Task: estimate the r²SCAN result for FNSr2 [I41/amd].
Answer: average Bader charge of Sr 1.46 e, average Bader charge of N -2.02 e and average Bader charge of F -0.90 e

Task: estimate the r²SCAN result for Bi2HfP2Zr3 [P3m1].
Answer: average Bader charge of Hf 1.60 e, average Bader charge of Zr 1.55 e, average Bader charge of Bi -1.16 e and average Bader charge of P -1.96 e

Task: estimate the r²SCAN result for Na15Pb4 [I-43d].
Answer: average Bader charge of Na 0.71 e and average Bader charge of Pb -2.68 e

Q: What does r²SCAN+rVV10 give for Bi3Te4 [C2/m]?
A: The average Bader charge of Bi is 0.70 e and the average Bader charge of Te is -0.53 e.

Task: estimate the r²SCAN result for AgAuGe2La [I-4m2].
Answer: average Bader charge of La 1.59 e, average Bader charge of Ag -0.19 e, average Bader charge of Au -0.76 e and average Bader charge of Ge -0.32 e

Q: What does r²SCAN+rVV10 give for Au2BiTe [R-3m]?
A: The average Bader charge of Au is -0.42 e, the average Bader charge of Bi is 0.70 e and the average Bader charge of Te is 0.13 e.

Task: estimate the r²SCAN+rVV10 result for I5Ra4Te [Immm].
Answer: average Bader charge of Ra 1.43 e, average Bader charge of Te -1.57 e and average Bader charge of I -0.83 e

Task: estimate the r²SCAN result for Al2Ni8Si [C2/m].
Answer: average Bader charge of Ni -0.55 e, average Bader charge of Al 2.00 e and average Bader charge of Si 0.39 e

Task: estimate the r²SCAN result for Ca2GeIn3Pt2 [Cm].
Answer: average Bader charge of Ca 1.40 e, average Bader charge of Pt -1.49 e, average Bader charge of In 0.13 e and average Bader charge of Ge -0.18 e

Task: estimate the r²SCAN result for B2Hf2Nb [P4/mbm].
Answer: average Bader charge of Hf 1.40 e, average Bader charge of Nb 0.20 e and average Bader charge of B -1.50 e

Q: What does r²SCAN give for Ga3La10Sb3 [P-62m]?
A: The average Bader charge of La is 1.10 e, the average Bader charge of Ga is -1.83 e and the average Bader charge of Sb is -1.84 e.

Task: estimate the r²SCAN result for In3MgPd3 [R-3m].
Answer: average Bader charge of Mg 1.58 e, average Bader charge of Pd -0.94 e and average Bader charge of In 0.41 e

Task: estimate the r²SCAN result for Cu2Ga3Y2 [Cmcm].
Answer: average Bader charge of Y 1.66 e, average Bader charge of Cu -0.48 e and average Bader charge of Ga -0.78 e

Q: What does r²SCAN give for B4HfMg [P6/mmm]?
A: The average Bader charge of Mg is 1.68 e, the average Bader charge of Hf is 1.73 e and the average Bader charge of B is -0.85 e.

Q: What does r²SCAN give for FeMgY [C2/m]?
A: The average Bader charge of Y is 1.33 e, the average Bader charge of Mg is 0.52 e and the average Bader charge of Fe is -1.85 e.

Q: What does r²SCAN+rVV10 give for Ag2Cl8CsTc [P-1]?
A: The average Bader charge of Cs is 0.89 e, the average Bader charge of Ag is 0.74 e, the average Bader charge of Tc is 1.72 e and the average Bader charge of Cl is -0.51 e.

Q: What does r²SCAN give for Ca2Mn2P2N [C2/m]?
A: The average Bader charge of Ca is 1.45 e, the average Bader charge of Mn is 0.86 e, the average Bader charge of P is -1.47 e and the average Bader charge of N is -1.68 e.

Task: estimate the r²SCAN+rVV10 result for C7H14N4OS [P-1].
Answer: average Bader charge of C 0.34 e, average Bader charge of H 0.15 e, average Bader charge of O -0.78 e, average Bader charge of N -0.90 e and average Bader charge of S -0.06 e

Q: What does r²SCAN give for Nb2MnPt3 [Cmmm]?
A: The average Bader charge of Nb is 1.21 e, the average Bader charge of Mn is 0.71 e and the average Bader charge of Pt is -1.04 e.

Task: estimate the r²SCAN+rVV10 result for Cl6In2LiY [P21/c].
Answer: average Bader charge of Li 0.92 e, average Bader charge of Y 2.17 e, average Bader charge of In 0.82 e and average Bader charge of Cl -0.79 e

Q: What does r²SCAN+U give for Cd2NaO6Pu [R3]?
A: The average Bader charge of Na is 0.89 e, the average Bader charge of Cd is 1.36 e, the average Bader charge of Pu is 2.73 e and the average Bader charge of O is -1.06 e.

Q: What does r²SCAN give for Ca2InRh3 [R-3m]?
A: The average Bader charge of Ca is 1.33 e, the average Bader charge of Rh is -0.92 e and the average Bader charge of In is 0.10 e.

Task: estimate the r²SCAN result for Ag2AlSr8 [Cm].
Answer: average Bader charge of Sr 0.94 e, average Bader charge of Ag -2.41 e and average Bader charge of Al -2.69 e

Q: What does r²SCAN+U give for F8Sr2U [C2/m]?
A: The average Bader charge of Sr is 1.74 e, the average Bader charge of U is 2.91 e and the average Bader charge of F is -0.80 e.